Calculated properties

Compound & Space group & Method & Result \\
\hline
tetragonal AuAgPdFe & P4mm & r2SCAN & mean net atomic charge of Fe from Bader analysis 0.71 e; mean net atomic charge of Pd from Bader analysis -0.40 e; mean net atomic charge of Ag from Bader analysis 0.12 e; mean net atomic charge of Au from Bader analysis -0.43 e \\
monoclinic Pd$_2$Sc$_6$S & P2$_1$/c & r2SCAN & mean net atomic charge of Sc from Bader analysis 1.21 e; mean net atomic charge of Pd from Bader analysis -2.77 e; mean net atomic charge of S from Bader analysis -1.76 e \\
Pt5B & P21/c & r2SCAN & mean net atomic charge of Pt from Bader analysis -0.12 e; mean net atomic charge of B from Bader analysis 0.62 e \\
monoclinic Pd$_3$CeBa$_4$O$_{12}$ & C2/m & r2SCAN & mean net atomic charge of Ba from Bader analysis 1.62 e; mean net atomic charge of Ce from Bader analysis 2.30 e; mean net atomic charge of Pd from Bader analysis 1.43 e; mean net atomic charge of O from Bader analysis -1.09 e \\
triclinic Cm$_3$Os$_2$O$_{10}$ & P$\bar{1}$ & r2SCAN & ⟨q$_{Bader}$⟩(Cm) 2.21 e; mean net atomic charge of Os from Bader analysis 2.29 e; mean net atomic charge of O from Bader analysis -1.12 e \\
Zn3(AsO4)2 & C2/c & r2SCAN & mean net atomic charge of Zn from Bader analysis 1.40 e; mean net atomic charge of As from Bader analysis 2.85 e; mean net atomic charge of O from Bader analysis -1.24 e \\
hexagonal Ag$_2$Th & P6/mmm & r2SCAN & mean net atomic charge of Th from Bader analysis 1.42 e; mean net atomic charge of Ag from Bader analysis -0.71 e \\
monoclinic HfAgCl$_6$ & C2/m & r2SCAN+rVV10 & mean net atomic charge of Ag from Bader analysis 0.83 e; mean net atomic charge of Hf from Bader analysis 2.49 e; mean net atomic charge of Cl from Bader analysis -0.55 e \\
orthorhombic In$_7$Ni$_2$Ca$_3$ & Cmmm & r2SCAN & mean net atomic charge of Ca from Bader analysis 1.37 e; mean net atomic charge of Ni from Bader analysis -0.75 e; mean net atomic charge of In from Bader analysis -0.37 e \\
orthorhombic Al$_4$Au$_4$Pd$_3$ & Immm & r2SCAN & mean net atomic charge of Pd from Bader analysis -1.09 e; mean net atomic charge of Au from Bader analysis -1.02 e; mean net atomic charge of Al from Bader analysis 1.84 e \\